DFT results

Formula, Space group, Method, Mixing energy relative to LiN3 and NaN3 in the C2/m structure [meV atom⁻¹]
NaLiN6, P2/m, PET-MAD-S 1.6 (machine-learned potential), 15.05